First-principles data

With RPBE, we obtain for the (100) facet of CsCl-type LiAg a non-dissociative CO adsorption energy with the RPBE functional of -0.36 eV.